First-principles data

Task: estimate the r2SCAN+D4 result for the (100) surface of AgAlS2 [Pna21] (16.4 Å film).
Answer: E_vac − E_CBM 3.94 eV

Q: What does r2SCAN give for cubic hafnium pyrovanadate (100) [Pa-3] (terminated by O over V, from the bulk band edges)?
A: The E_vac − E_CBM is 6.23 eV.

Q: What does PBEsol give for a 2D sheet of HfSn2PtSe8?
A: The E_vac − E_CBM is 4.86 eV.

Task: estimate the HSE06 result for the (010) surface of Zr2Sb2S7 [Imm2] (ending in S over Sb and 2 S, from the bulk band edges).
Answer: E_vac − E_CBM 4.83 eV

Q: What does HSE06 give for MnTiO4 (11-1) [P21/c] (terminated by O over MnTiO2, from the bulk band edges)?
A: The E_vac − E_CBM is 6.11 eV.

Task: estimate the r2SCAN result for Ca3AlN3 (010) [P21/c] (terminated by 2 Ca over Ca, from the bulk band edges).
Answer: E_vac − E_CBM 0.03 eV

Task: estimate the r2SCAN+rVV10 result for K3Ta2S11 (001) [C2/c] (terminated by S (out of KS2) over KS (out of KS2) and K, from the bulk band edges).
Answer: E_vac − E_CBM 2.97 eV

Task: estimate the HSE06 result for the (010) surface of H5As3O10 [P-1] (ending in H over O and H, from the bulk band edges).
Answer: E_vac − E_CBM 3.02 eV

Q: What does r2SCAN+rVV10 give for a 2D sheet of ZrTi2Sn2S10 [C2/m] (1L)?
A: The E_vac − E_CBM is 5.84 eV.

Task: estimate the r2SCAN+D3(BJ) result for the S(Se) defect in a sheet of MgPSe3 (1/24 substitution).
Answer: E_vac − E_CBM 3.74 eV

Q: What does HSE06 give for the (010) surface of SrNb8O14 [Pbam] (ending in half a plane of O over O, from the bulk band edges)?
A: The E_vac − E_CBM is 5.27 eV.

Q: What does HSE06 give for the (110) surface plane of cesium 5-azidotetrazolate (CsCN7) [P212121] (terminated by N over N (out of CsN), 2 N (out of CN4), 2 N (out of 3 N), C, CsN, N (out of 3 N), CN2 (out of CN4), Cs (out of CsN), N and N, from the bulk band edges)?
A: The E_vac − E_CBM is 1.95 eV.

Q: What does HSE06 give for ZnB3O4(OH)3 (011) [P21/c] (terminated by H (out of ZnH) over half a plane of H, O, Zn (out of ZnH) and BO2H, from the bulk band edges)?
A: The E_vac − E_CBM is 1.00 eV.

Q: What does HSE06 give for the (001) surface of SmTiO3 [Pnma] (ending in 2 O over O, from the bulk band edges) (remark: 4f levels left out)?
A: The E_vac − E_CBM is 1.60 eV.

Q: What does PBEsol give for a (11-20) film of MgCN2 (about 8 Å thick, with Cd for the outermost Mg)?
A: The E_vac − E_CBM is 2.44 eV.

Q: What does HSEsol give for the P(S) defect (site 3 of 5) in a sheet of Mo3S5Te (1/15 substitution) (remark: doubtful)?
A: The E_vac − E_CBM is 4.95 eV.

Q: What does r2SCAN+rVV10 give for hexagonal zinc telluride (11-20) [P63mc] (terminated by ZnTe over ZnTe, from the bulk band edges)?
A: The E_vac − E_CBM is 3.39 eV.
As measured, ZnTe (zincblende, F-43m) has a surface electron affinity of 3.53 eV (300 K).

Task: estimate the r2SCAN+rVV10 result for TlPrTe2 (10-110) [R-3m] (terminated by Te over TlPr, from the bulk band edges) (remark: 4f levels left out).
Answer: E_vac − E_CBM 3.59 eV

Q: What does r2SCAN+rVV10 give for Au3TaTe4 (110) [P-43m] (terminated by half a plane of Au2Te2 over AuTaTe2, from the bulk band edges)?
A: The E_vac − E_CBM is 3.16 eV.

Task: estimate the HSE06 result for CrVMoO7 (010) [P-1] (terminated by O over CrO2, from the bulk band edges).
Answer: E_vac − E_CBM 4.18 eV

Q: What does HISS give for ordered Sc0.5In0.25Al0.25N (110) [P4mm] (11.1 Å thin film)?
A: The E_vac − E_CBM is 2.30 eV.

Q: What does r2SCAN give for LaInWO6 (10-10) [P-31c] (terminated by In (out of InW) over 2 O, 2 O, W (out of InW) and 2 O, from the bulk band edges)?
A: The E_vac − E_CBM is 2.90 eV.

Task: estimate the r2SCAN+rVV10 result for Ba2GeTe2S2 (10-4) [P21/m] (terminated by Ba0.5Te0.5 (out of Ba2GeTe2S2) over half a plane of Ba2GeTe2S2, Ba1.5GeTe1.5S2 (out of Ba2GeTe2S2) and Ba2GeTe2S2, from the bulk band edges).
Answer: E_vac − E_CBM 2.37 eV

Task: estimate the r2SCAN result for AgInSeTe (11-20) [R3m] (4.4 Å thin film).
Answer: E_vac − E_CBM 3.83 eV

Q: What does HSE06 give for the (10-11) surface plane of lanthanum yttrium oxide (LaYO3) [P6/mmm] (16.2 Å thin film)?
A: The E_vac − E_CBM is 1.33 eV.

Task: estimate the HSE06 result for the (0001) surface of PdAs2O6 [P-31m] (ending in half a plane of Pd over 3 O, from the bulk band edges).
Answer: E_vac − E_CBM 3.29 eV

Q: What does HSE06 give for CaAs2O6 (10-10) [P-31m] (terminated by half a plane of CaO2 over As, from the bulk band edges)?
A: The E_vac − E_CBM is 2.43 eV.

Task: estimate the HISS result for In2GaP2Sb (100) [I-4m2] (10.5 Å thin film).
Answer: E_vac − E_CBM 3.97 eV

Task: estimate the PBEsol result for BaZrWN4 (110) [P21/m] (8.0 Å thin film) (remark: doubtful: the cells may differ in a second way, such as a distortion that only some of them made, so their differences needn't come from the stated change).
Answer: E_vac − E_CBM 2.03 eV

Q: What does r2SCAN+rVV10 give for the (001) surface of La6OsI10 [P-1] (ending in I over I and I, from the bulk band edges)?
A: The E_vac − E_CBM is 3.73 eV.

Q: What does r2SCAN+rVV10 give for the (100) surface of C8H24Cl4N2Pb [Cmc21] (ending in H over 2 H, C and C, from the bulk band edges)?
A: The E_vac − E_CBM is 1.96 eV.

Task: estimate the HSE06 result for Tl3VSe4 (110) [I-43m] (terminated by half a plane of Tl over Se, from the bulk band edges).
Answer: E_vac − E_CBM 3.22 eV